With DFT (LDA), we obtain for ordered InP₀.₅Sb₀.₅ in P-4m2, No. 115 (remark: without LO-TO splitting) a top zone-centre optical mode of 286 cm-1.
With DFT-r2SCAN, we obtain for VTcO₆ (vanadium technetium oxide) in P1, No. 1 (remark: without LO-TO splitting) a top zone-centre optical mode of 1000 cm-1.
Calculations on ScB₃N₄ in P-43m, No. 215 with DFT-PBEsol (remark: without LO-TO splitting) yield a top zone-centre optical mode of 1003 cm-1.
Calculations on Sm₃TaO₇ (samarium tantalum oxide) in Ama2, No. 40 with DFT-r2SCAN (remark: without LO-TO splitting) yield a top zone-centre optical mode of 859 cm-1.